First-principles data

| compound | symmetry | functional | result |
|---|---|---|---|
| C15 ZrW$_2$ | - | r²SCAN | E$_p$,mid/E$_p$,max of the three principal plasma energies 1; fraction of incident solar radiation absorbed by a flat surface 41 %; visible light transmittance of a film 200 nm thick 0.00 %; plasmonic FOM (−Re ε/Im ε) at 555 nm 0.00; reflectivity at 555 nm 60 %; absolute reflectance anisotropy between polarizations at 555 nm 0 points |
| La$_2$Cu$_2$Sn | P4/mbm | r²SCAN | E$_p$,mid/E$_p$,max of the three principal plasma energies 1; fraction of incident solar radiation absorbed by a flat surface 41 %; visible light transmittance of a film 10 nm thick 27 %; plasmonic FOM (−Re ε/Im ε) at 800 nm 0.11; reflectivity at 800 nm 60 %; absolute reflectance anisotropy between polarizations at 800 nm 3 points |
| Au$_6$Hg$_5$ | P6$_3$/mcm | r²SCAN | E$_p$,mid/E$_p$,max of the three principal plasma energies 1; fraction of incident solar radiation absorbed by a flat surface 23 %; visible light transmittance of a film 10 nm thick 25 %; plasmonic FOM (−Re ε/Im ε) at 633 nm 1.32; reflectivity at 633 nm 80 %; absolute reflectance anisotropy between polarizations at 633 nm 6 points |